Calculated properties

Task: estimate the r²SCAN result for CsCl-type CsBr (space group Pm-3m).
Answer: TO phonon frequency at Γ 69.0 cm⁻¹
Experimentally, it has a zone-centre TO phonon of 9.2 meV.

Q: What does BLYP give for zircon lutetium orthovanadate (remark: the highest polar mode's)?
A: The TO phonon frequency at Γ is 776 cm⁻¹.